DFT results

Crystal & Symmetry & Case & Theory & Formation enthalpy [eV/atom] & experiment \\
\hline
Mn₂CrBrCl₅ & #31 & - & r²SCAN+U & -1.44 & - \\
CsLiO & #166 & - & HSE06+D3 & -1.42 & - \\
Ti₃CdC & #221 & - & LDA & -0.53 & - \\
ReO₃F & #36 & - & r²SCAN+rVV10 & -1.83 & - \\
Ba₅I₈Cl₂ & #12 & - & GGA-PBE & -1.97 & - \\
La₃Si₂As₂ & #166 & - & r²SCAN+rVV10 & -1.34 & - \\
SrNaHg₂ & #225 & - & r²SCAN & -0.40 & - \\
La3SnN & Pm-3m & - & r²SCAN & -1.15 & - \\
LiCu2Ge & Fm-3m & - & r²SCAN & -0.18 & - \\
NaGaSe₂ & #33 & non-spin-polarized & GGA-PBE & -0.85 & - \\
Hf2BeP2 & P63/mmc & - & r²SCAN & -0.98 & - \\
AlVO₄ & #35 & - & r²SCAN+rVV10 & -2.86 & - \\
CaAlGe & P-6m2 & - & GGA-PBEsol & -0.47 & - \\
Cd₂MnWO₆ & #146 & - & r²SCAN+U & -1.85 & - \\
TlAcS4 & P4/nbm & - & r²SCAN & -1.15 & - \\
Cu₃Si₅P₈ & #25 & - & r²SCAN & -0.25 & - \\
NaMg₃Tl₃Pb & #166 & - & r²SCAN & -0.09 & - \\
FeTiO₃ & #1 & - & r²SCAN+U & -2.56 & FeTiO3 (ilmenite, R-3): formation enthalpy -1233.3 kJ/mol (298 K) \\
CaAu₂ & #227 & - & GGA-PBE & -0.63 & - \\
AlGaN₂ & #115 & - & MACE-MPA-0 (machine-learned potential) & -0.99 & - \\
austinite (CaZn(AsO₄)(OH)) & - & - & r²SCAN+rVV10 & -2.02 & - \\
VCoB₃ & #63 & - & r²SCAN & -0.60 & - \\
CaGeI₄ & #11 & - & r²SCAN+rVV10 & -1.07 & - \\
Cd₃GaSb₃ & #138 & - & r²SCAN+rVV10 & 0.02 & - \\